DFT results

formula; symmetry; functional; result
Li4(BH4)Cl3; P63cm; r2SCAN meta-GGA; cell volume V (72 atoms) 1032 Å³
AuScGeO₅; P2₁2₁2₁; r2SCAN+rVV10; cell volume V (32 atoms) 360.3 Å³
YAgOTe; P3m1; DFT (PBEsol); cell volume V (4 atoms) 89.59 Å³
HfZrSnSe₆; R3̄; rev-vdW-DF2; "cell volume V (hexagonal axes) 1388 Å³; number of atoms in the cell 54"